DFT results

BiFeSe (Pbca) was studied in r2SCAN, where its CV at 50 K equals 33.0 J/(mol K), its CV at 100 K equals 57.0 J/(mol K), its CV at 200 K equals 69.3 J/(mol K), its CV at 298 K equals 72.3 J/(mol K), its CV at 600 K equals 74.1 J/(mol K) and its CV at 1000 K equals 74.7 J/(mol K).
RbSm3F10 (Fm-3m) was studied in r2SCAN, where its CV at 50 K equals 71 J/(mol K), its CV at 100 K equals 168 J/(mol K), its CV at 200 K equals 272 J/(mol K), its CV at 298 K equals 308 J/(mol K), its CV at 600 K equals 337 J/(mol K) and its CV at 1000 K equals 346 J/(mol K).
When Ge3N4 (phase not stated) is measured, the standard entropy is 167 J/(mol K) (298 K). β-Ge3N4 was studied in r²SCAN, harmonic, where its upper-to-lower edge frequency ratio of the lowest phonon band gap (r2SCAN, 1 if no gap) equals 1.62, its phonon zero-point energy computed with the r2SCAN functional equals 88.5 meV per atom and its r²SCAN-calculated S_vib at 298 K equals 105.0 J/(mol K).
Within r2SCAN, Na3VO4·3H2O (R3) is found to have a CV at 50 K of 37 J/(mol K), a CV at 100 K of 116 J/(mol K), a CV at 200 K of 202 J/(mol K), a CV at 298 K of 250 J/(mol K), a CV at 600 K of 321 J/(mol K) and a CV at 1000 K of 360 J/(mol K).
Experimentally, Ba(IO3)2 (C2/c) has a heat capacity of 187.4 J/(mol K) (298 K). Within r2SCAN, Ba(IO3)2 (C2/c) is found to have a CV at 50 K of 55.8 J/(mol K), a CV at 100 K of 103.5 J/(mol K), a CV at 200 K of 151.2 J/(mol K), a CV at 298 K of 177.3 J/(mol K), a CV at 600 K of 207.9 J/(mol K) and a CV at 1000 K of 217.8 J/(mol K).
CaPtP (P63/mmc) was studied in PBEsol, where its softest optical mode frequency at q = 0 (negative if unstable) equals 58.20 1/cm, its directionally averaged linear coefficient of thermal expansion (CTE) at room temperature equals 10.74 ppm/K, its Gruneisen gamma at room temperature equals 1.452, its heat capacity at constant pressure (300 K) equals 71.28 J/(mol K) and its entropy at 298.15 K equals 104.07 J/(mol K).
Within PBEsol+DMFT at 600 K with a fixed double counting, Ta3AlC2 (P63/mmc) is found to have a magnetic-ion contribution to the states at the poorer edge of the DMFT gap (0 if there is no gap or a wide band sets it) of 0.00 % and an electronic heat capacity coefficient by DMFT of 1.128 mJ/(mol K²).
Within r2SCAN, Y5Mn2Bi (I4/mcm) is found to have a ΔE_hull of 67 meV per atom, a cohesive energy Ec of 3.95 eV atom⁻¹, a total DOS at the Fermi energy of 0.80 per eV per atom, a bare electronic specific heat coefficient γ of 15.20 mJ/(mol K²), a calculated density of 5.84 g/cm³ and a ΔHf (incl. SOC) of -0.273 eV atom⁻¹.
Within r2SCAN, Mg4TiPt5 (P4/mmm) is found to have a ΔE_hull of 9 meV per atom, a cohesive energy Ec of 4.92 eV atom⁻¹, a total DOS at the Fermi energy of 0.40 per eV per atom, a bare electronic specific heat coefficient γ of 9.3 mJ/(mol K²), a calculated density of 12.01 g/cm³ and a ΔHf (incl. SOC) of -0.895 eV atom⁻¹.
Within r2SCAN, Ca4Ag2AuZn (R-3m) is found to have a ΔE_hull of 50 meV per atom, a cohesive energy Ec of 2.77 eV atom⁻¹, a total DOS at the Fermi energy of 0.75 per eV per atom, a bare electronic specific heat coefficient γ of 14.16 mJ/(mol K²), a calculated density of 5.43 g/cm³ and a ΔHf (incl. SOC) of -0.400 eV atom⁻¹.
Within r2SCAN, CuAu5Si (P4/mmm) is found to have a ΔE_hull of 33 meV per atom, a cohesive energy Ec of 3.67 eV atom⁻¹, a total DOS at the Fermi energy of 0.29 per eV per atom, a bare electronic specific heat coefficient γ of 4.83 mJ/(mol K²), a calculated density of 15.17 g/cm³ and a ΔHf (incl. SOC) of -0.010 eV atom⁻¹.
Cd2ZrF8·6H2O (C2/c) was studied in r²SCAN+rVV10, where its CV at 50 K equals 78 J/(mol K), its CV at 100 K equals 188 J/(mol K), its CV at 200 K equals 339 J/(mol K), its CV at 298 K equals 423 J/(mol K), its CV at 600 K equals 539 J/(mol K) and its CV at 1000 K equals 603 J/(mol K).